DFT results

Calculations on BaCa3Se4 (space group Pm-3m) with r2SCAN yield a unit cell volume of 234.8 Å³ and a number of formula units Z of 1.